ordered Ba0.5Sr0.5Hg2 [P6/mmm] by DFT-r2SCAN -> volumetric mass density 9.30 g/cm^3, energy above the convex hull of competing phases -1 meV/atom, cohesive energy 1.52 eV/atom, electronic density of states at the Fermi level N(E_F) 0.73 per eV per atom
GdCu4Ag [F-43m] by DFT-r2SCAN -> volumetric mass density 9.58 g/cm^3, energy above the convex hull of competing phases -34 meV/atom, cohesive energy 3.94 eV/atom, electronic density of states at the Fermi level N(E_F) 0.46 per eV per atom
LiCaP [P4/nmm] by LAK -> volumetric mass density 2.25 g/cm^3, energy above the convex hull of competing phases 15 meV/atom
Ga4AsN3 [P-43m] by DFT-r2SCAN -> volumetric mass density 5.943 g/cm^3, average distance from each atom to its closest neighbor 2.054 angstrom, a 4.800 angstrom, mean nearest-neighbour (NN) distance of nitrogen for a coordination number of 4 2.023 angstrom, mean nearest-neighbour (NN) distance of arsenic for a coordination number of 4 2.270 angstrom
FeBe3 [I4/mmm] by DFT-r2SCAN -> volumetric mass density 4.07 g/cm^3, energy above the convex hull of competing phases 26 meV/atom, cohesive energy 4.16 eV/atom, electronic density of states at the Fermi level N(E_F) 0.22 per eV per atom
GdPtSi2 [Cmcm] by DFT-r2SCAN -> volumetric mass density 9.26 g/cm^3, cohesive energy 5.79 eV/atom, electronic density of states at the Fermi level N(E_F) 0.30 per eV per atom
ErV2Ga4 [I4/mmm] by DFT-r2SCAN -> volumetric mass density 8.17 g/cm^3, energy above the convex hull of competing phases 9 meV/atom, electronic density of states at the Fermi level N(E_F) 0.47 per eV per atom
NaLi2P [Fm-3m] by DFT-r2SCAN -> volumetric mass density 1.87 g/cm^3, energy above the convex hull of competing phases 26 meV/atom, cohesive energy 2.57 eV/atom
Gd2YH4 [P-3m1] by DFT-r2SCAN -> volumetric mass density 6.17 g/cm^3, cohesive energy 3.70 eV/atom, electronic density of states at the Fermi level N(E_F) 0.256 per eV per atom
Dy2Mg3Ge3 [P63/mmc] by DFT-r2SCAN -> volumetric mass density 5.70 g/cm^3, energy above the convex hull of competing phases 40 meV/atom, electronic density of states at the Fermi level N(E_F) 0.11 per eV per atom
Mn5AlTe8 [P3m1] by r2SCAN+rVV10 -> volumetric mass density 5.87 g/cm^3, energy above the convex hull of competing phases 31 meV/atom, cohesive energy 3.41 eV/atom
BeBO3 [P2/c] by DFT-PBE -> volumetric mass density 2.46 g/cm^3, energy above the convex hull of competing phases 317 meV/atom, cohesive energy 5.83 eV/atom, electronic density of states at the Fermi level N(E_F) 0.38 per eV per atom
NaS4I [I41/amd] by DFT-r2SCAN -> volumetric mass density 2.622 g/cm^3, average distance from each atom to its closest neighbor 2.359 angstrom, a 6.180 angstrom
K2Mn3F12 [C222] by r2SCAN+U -> volumetric mass density 3.12 g/cm^3, energy above the convex hull of competing phases 74 meV/atom
copper(II) diselenite (CuSe2O5) [C2/c] by r2SCAN+rVV10 -> volumetric mass density 4.62 g/cm^3, energy above the convex hull of competing phases -13 meV/atom, cohesive energy 3.79 eV/atom
PtInGa [F-43m] by DFT-r2SCAN -> volumetric mass density 10.62 g/cm^3, energy above the convex hull of competing phases 56 meV/atom, cohesive energy 4.20 eV/atom, electronic density of states at the Fermi level N(E_F) 0.37 per eV per atom
Sr2CdSbP [Cmc21] by r2SCAN+rVV10 -> volumetric mass density 4.88 g/cm^3, energy above the convex hull of competing phases 3 meV/atom, cohesive energy 3.37 eV/atom
Rb3KO2 [P21/m] by DFT-r2SCAN -> volumetric mass density 3.89 g/cm^3, energy above the convex hull of competing phases 31 meV/atom, cohesive energy 2.52 eV/atom
YBe2Si2 [P4/nmm] by DFT-r2SCAN -> volumetric mass density 3.75 g/cm^3, cohesive energy 4.56 eV/atom, electronic density of states at the Fermi level N(E_F) 0.26 per eV per atom
NaZr2VSe4 [R-3m] by r2SCAN+rVV10 -> volumetric mass density 5.79 g/cm^3, energy above the convex hull of competing phases 74 meV/atom, cohesive energy 4.97 eV/atom, electronic density of states at the Fermi level N(E_F) 0.36 per eV per atom
K2CoH5 [P4/mmm] by DFT-PBE -> volumetric mass density 2.04 g/cm^3, energy above the convex hull of competing phases -49 meV/atom, cohesive energy 2.41 eV/atom
LiVAs [Pnma] by DFT-r2SCAN -> volumetric mass density 4.98 g/cm^3, cohesive energy 3.61 eV/atom, electronic density of states at the Fermi level N(E_F) 0.108 per eV per atom
Pb4HgTe5 [I4/m] by r2SCAN+rVV10 -> volumetric mass density 8.42 g/cm^3, energy above the convex hull of competing phases 48 meV/atom, cohesive energy 2.94 eV/atom, electronic density of states at the Fermi level N(E_F) 0.09 per eV per atom
LaYCd4 [Pmmm] by DFT-r2SCAN -> volumetric mass density 7.35 g/cm^3, electronic density of states at the Fermi level N(E_F) 0.75 per eV per atom